Simulation summary

Ba0.238Pb0.762TiO3 in P4mm, random alloy by HSE => calculated band gap 3.23 eV
SrFe12O19 in P63/mmc by HSEsol => magnetic moment 0.62 μB/atom [measured: saturation moment per atom 0.625 μB]
B4Cr2Mo in Immm, no. 71 by r²SCAN => states at the Fermi level per eV per atom of its element (Mo 4d) 0.50, states at the Fermi level per eV per atom of its element (Cr 3d) 0.71, states at the Fermi level per eV per atom of its element (B 2p) 0.082
PtAs2 in Pnnm by r²SCAN => nearest neighbours (As–As) 2.44 Å, nearest neighbours (Pt–As) 2.49 Å
Si with an a-Hf0.8La0.2O1.9 overlayer by r²SCAN (remark: a learned potential made the glass; this method failed its lab check) => insulator density 8.178 g/cm³, insulator's optical permittivity 4.008
AgAlO4Si in I-4, no. 82 by GGA-PBEsol => shear modulus (Hill average) 32.19 GPa, Young's modulus (Hill average) 85.07 GPa, elastic constant C11 121.9 GPa, elastic constant C12 56.73 GPa, elastic constant C13 63.72 GPa
Cd4SSe2Te in Pm, no. 6 by r²SCAN => hole mass (harmonic mean over directions) 0.275 m_e, highest zone-centre vibration of the computed cell 254.9 cm⁻¹, energy of mixing from Cd4Se3Te and Cd4S3Te in the Pm structure 5.367 meV/atom
Bi2Ge3Te6 in R-3m, no. 166 by r2SCAN+rVV10 => layer thickness between outermost nuclei 17.88 Å, layer strain when freed -0.2 %, layer spacing in the crystal 20.90 Å, shortest contact between layers 3.93 Å